Computed values

DFT (r2SCAN) predicts that CaNb2O11P2 (C2/c) (evaluated at temperature T = 600 K) has a lattice thermal conductivity κL of 2.0 W m⁻¹ K⁻¹, an isotopically pure κph of 2.0 W m⁻¹ K⁻¹, a lattice thermal conductivity at a grain size of 100 nm of 1.9 W m⁻¹ K⁻¹, a thermal diffusivity due to phonons of 0.71 mm²/s, a CV of 2.76 MJ/(m³ K) and an anharmonic linewidth/frequency (heat-capacity-weighted, %) of 5.7. r²SCAN+rVV10 gives strontium indium arsenide (Sr3In2As4) (C2/c) (evaluated at temperature T = 600 K) a lattice thermal conductivity κL in the a direction of 0.66 W m⁻¹ K⁻¹, a κ_lat (b axis) of 0.70 W m⁻¹ K⁻¹ and a c-axis phonon thermal conductivity kph of 0.51 W m⁻¹ K⁻¹. DFT (r2SCAN) predicts that cementite-type tricobalt carbide (evaluated at temperature T = 300 K) (remark: metallic, and in good metals electrons carry most of the heat; the lattice part leaves out scattering by electrons, so may be too high) has a lattice thermal conductivity κL in the a direction of 4.6 W m⁻¹ K⁻¹, a κ_lat (b axis) of 4.8 W m⁻¹ K⁻¹ and a c-axis phonon thermal conductivity kph of 3.5 W m⁻¹ K⁻¹. r²SCAN+rVV10 predicts that zinc manganese telluride (ZnMnTe2) (P-4m2) (evaluated at temperature T = 300 K) has a lattice thermal conductivity κL of 10 W m⁻¹ K⁻¹, an isotopically pure κph of 10 W m⁻¹ K⁻¹, a lattice thermal conductivity at a grain size of 100 nm of 4.2 W m⁻¹ K⁻¹, a thermal diffusivity due to phonons of 7.4 mm²/s, a CV of 1.36 MJ/(m³ K) and an anharmonic linewidth/frequency (heat-capacity-weighted, %) of 1.1.